When TiVCr₂N₄ [Pmm2] (at 3 GPa) is calculated with hybrid DFT (HSE06) (remark: doubtful), the magnetic moment per atom is 0.38 μ_B/atom. We ran r2SCAN+U on CrTa2O5N [Pmn21] and found that its magnetic moment per atom is 0.00 μ_B/atom. We ran DFT (r2SCAN) on TlSe-type thallium indium disulfide and found that its magnetic moment per atom is 0.00 μ_B/atom. We ran DFT (r2SCAN) on CaMn2Al9 [P6/mmm] and found that its magnetic moment per atom is 0.00 μ_B/atom. We ran DFT (r2SCAN) on LiAgRhF₆ [P-31c] and found that its magnetic moment per atom is 0.11 μ_B/atom. When Ba₂V₃CrAs₄ [P4₂/mcm] is calculated with DFT (r2SCAN) (remark: the magnetic order is undecided), the magnetic moment per atom is 0.00 μ_B/atom. We ran r2SCAN+U on Y5V2O12 [P-1] and found that its magnetic moment per atom is 0.00 μ_B/atom. When PdIn [Pm-3m] is calculated with DFT (LDA), the magnetic moment per atom is 0.00 μ_B/atom. We ran r2SCAN+U+rVV10 on Li5MnI8 [Cmmm] and found that its magnetic moment per atom is 0.29 μ_B/atom. We ran r2SCAN+U on LiTl2PuF6 [Pmmn] and found that its magnetic moment per atom is 0.50 μ_B/atom. We ran r2SCAN+rVV10 on Mg₃W₃Si₄O₁₀S₆F₂ [P1] and found that its magnetic moment per atom is 0.00 μ_B/atom. When La2FeNiSi4 [Amm2] is calculated with DFT (r2SCAN), the magnetic moment per atom is 0.00 μ_B/atom. We ran r2SCAN+rVV10 on YIn₂PuSe₄ [P2/m] and found that its magnetic moment per atom is 0.00 μ_B/atom. We ran HSE06+D3 on PbEr₂I₂ [R-3m] (remark: 4f moments left out) and found that its magnetic moment per atom is 0.00 μ_B/atom. When Ac₃Si₆N₁₁ [P4bm] is calculated with DFT (r2SCAN), the magnetic moment per atom is 0.00 μ_B/atom. We ran hybrid DFT (HSE06) on stannite-type CuZn₂InSe₄ and found that its magnetic moment per atom is 0.00 μ_B/atom. We ran r2SCAN+rVV10 on Mn2VS6 [C2/m] and found that its magnetic moment per atom is 0.00 μ_B/atom. When Y8Co5 [P21/c] is calculated with DFT (r2SCAN), the magnetic moment per atom is 0.00 μ_B/atom. We ran DFT-PBEsol on IrCr₂BiO₈ [Cmmm] and found that its magnetic moment per atom is 0.30 μ_B/atom. When MoB2 [R-3m] is calculated with optB86b-vdW, the magnetic moment per atom is 0.00 μ_B/atom. When BaLaPd₄GeSi₃ [P4/mmm] is calculated with DFT (r2SCAN), the magnetic moment per atom is 0.00 μ_B/atom. When Er₃Au₃Sb₄ [I-43d] is calculated with r2SCAN+rVV10 (remark: 4f moments left out), the magnetic moment per atom is 0.00 μ_B/atom. We ran r2SCAN+U on BaCoO2 [P3121] and found that its magnetic moment per atom is 0.00 μ_B/atom. We ran r2SCAN+U on Rb₃Ag₂NiF₉ [P-3m1] and found that its magnetic moment per atom is 0.00 μ_B/atom.